Calculated properties

| Compound | Space group | Functional | Remark | Formation energy from the elements [eV/atom] |
|---|---|---|---|---|
| CsSnSeS$_2$ | P$\bar{1}$, no. 2 | r2SCAN+rVV10 | - | -0.9 |
| LaSnN | P4/nmm, no. 129 | DFT-LDA | - | -0.9 |
| Ni$_2$MnFeH$_2$Te$_2$O$_{12}$ | P2$_1$, no. 4 | r2SCAN+U | - | -1.3 |
| Y$_3$InO$_6$ | Ia$\bar{3}$, no. 206 | r²SCAN | - | -3.3 |
| RbGaS$_2$ | C2/c, no. 15 | r2SCAN+rVV10 | - | -1.3 |
| BiNOF$_6$ | P$\bar{1}$, no. 2 | r2SCAN+rVV10 | - | -1.6 |
| Ti$_2$SeS$_2$ | C2/m, no. 12 | HSE06+D3 | - | -1.6 |
| RbCuScF6 | P312 | rev-vdW-DF2 | doubtful: it includes the strain energy of another functional's geometry | -3.0 |
| MgHf$_2$TiN$_4$ | R$\bar{3}$m, no. 166 | r²SCAN | - | -1.8 |
| Au$_2$SbCuIn$_2$ | P$\bar{4}$m2, no. 115 | r2SCAN+SOC | - | -0.1 |
| AgSb$_3$S$_5$ | C2/m, no. 12 | r²SCAN | - | -0.3 |
| TlAs | P-1 | r2SCAN+rVV10 | - | 0.0 |